Calculations on AuInBi in P63mc with r²SCAN yield a formation energy of -0.07 eV/atom. Calculations on Sc2SiO5 in Cmc21 with r²SCAN+rVV10 yield a formation energy of -3.53 eV/atom.